orthorhombic La3Sn7 (Cmmm) / PET-OMat-S (machine-learned potential) / cell volume 576.0 Å³ / number of atoms in the cell 20 / volume per atom 28.80 Å³
orthorhombic CuH3Sr (Cmc21) / PET-OMAD-S (machine-learned potential) / cell volume (20 atoms) 237.3 Å³ / volume per atom 11.87 Å³
L12 Pt3Mn (Pm-3m) / CHGNet 0.3.0 (machine-learned potential) / cell volume (Z = 1) 60.94 Å³
rhombohedral NbSn2Ti (R-3m) / r2SCAN / cell volume (hexagonal axes, 156 atoms) 3145 Å³
cubic Os2Y (Fd-3m) / PET-MAD-S 1.6 (machine-learned potential) / cell volume 430.3 Å³ / number of atoms in the cell 24 / volume per atom 17.93 Å³
cubic Cd4SSe3 (P-43m) / r2SCAN / cell volume 224.6 Å³ / number of formula units Z 1
tetragonal MoPd2 (I4/mmm) / PET-OMAD-S (machine-learned potential) / cell volume (Z = 2) 89.00 Å³ / volume per atom 14.83 Å³
Pb2CdSSe2 (P-3m1) / r2SCAN / cell volume 157.5 Å³ / number of atoms in the cell 6
trigonal AsAuClTl (P3m1) / rev-vdW-DF2 / cell volume (Z = 1) 125.2 Å³ / volume per atom 31.31 Å³
triclinic GeMn7Mo8O48Sr16 (P-1) / r2SCAN+U / cell volume 1033 Å³ / number of formula units Z 1
monoclinic CuTe31Zr32 (Cm) / r2SCAN / cell volume 3153 Å³ / number of atoms in the cell 128
rhombohedral ClFN2Sr4 (R-3m) / HSE06 / cell volume (hexagonal axes) 504.9 Å³ / number of atoms in the cell 24 / volume per atom 21.04 Å³
rhombohedral AlInN4Sc2 (R3m) / r2SCAN / cell volume (hexagonal axes) 263.3 Å³ / number of formula units Z 3
monoclinic Al2AsInSb2 (Cm) / HSE06 / cell volume (12 atoms) 347.0 Å³ / volume per atom 28.92 Å³
tetragonal MgP2 (I4122) / MACE-MPA-0 (machine-learned potential) / cell volume (Z = 4) 258.3 Å³
orthorhombic Al3NiRu (Cmmm) / PBEsol / cell volume (20 atoms) 261.7 Å³ / volume per atom 13.09 Å³
hexagonal S2Se2TiW (P-6m2) / PBE+D3(BJ) / cell volume 113.7 Å³ / number of formula units Z 1
Ta3TiRh4 (I4/mmm) / PBEsol / cell volume (16 atoms) 242.7 Å³
rhombohedral AlHRbSb (R3m) / PET-MAD-S 1.6 (machine-learned potential) / cell volume (hexagonal axes, Z = 3) 329.7 Å³
trigonal Al2Mg2Se5 (P-3m1) / rev-vdW-DF2 / cell volume (9 atoms) 210.5 Å³ / volume per atom 23.39 Å³
tetragonal AlIn2Sb3 (I4/mmm) / r2SCAN / cell volume (Z = 2) 320.0 Å³
BaLa5Al2N2 (P4/mmm) / r2SCAN / cell volume 276.4 Å³ / number of formula units Z 1
tetragonal CeRu2Si2 (I4/mmm) / SevenNet-0 (machine-learned potential) / cell volume (10 atoms) 171.6 Å³
rhombohedral B2O7SrTi2 (R32) / PBEsol / cell volume (hexagonal axes) 562.4 Å³ / number of formula units Z 3 / volume per atom 15.62 Å³